{"compound": "barium tin bismuth arsenide Ba2SnBiAs", "space_group": "P2_1/m, monoclinic", "method": "r²SCAN+rVV10", "cell volume V (10 atoms) [Å³]": 392.8}